DFT results

Ca10Cr6BO26 (space group P-1)
functional: r²SCAN
largest atom-resolved magnetic moment: 1.00 μB
magnetisation μ0M: 0.14 T
magnitude of the spin polarization at the Fermi level: 100 %
energy advantage of parallel spin alignment over the best alternative arrangement: 5 meV per magnetic atom

TaCoSi (space group Pnma), (210) surface, top layer Si, then Ta
functional: r²SCAN
direction-averaged surface stress (tensile positive): 2.9 N/m

Sr2CaBN3 (space group P4/mmm), neutral Sr vacancy, Sr-rich
functional: r²SCAN
E_f (unrelaxed): 4.65 eV

CdCl2-type NiO2
functional: r2SCAN+U+rVV10
ΔEf: -0.65 eV per atom

HfTe3 (space group P21/m)
functional: r²SCAN
DOS within ~0.4 eV of EF: 0.296 states/eV per atom

Cr3(P2O7)2 (space group P-1)
functional: r2SCAN+U
energy above the ground-state hull: 6 meV/atom
ρ_calc: 3.54 g/cm³

Al2Nb6O11 (space group P-3m1)
functional: HSE
magnetic moment per atom: 0.00 μ_B/atom

Tm3Al2 (space group P42/mnm), interstitial Tm (Tm(i)) diffusion, path: the easiest
functional: r2SCAN on a learned potential's paths
diffusion barrier: 0.27 eV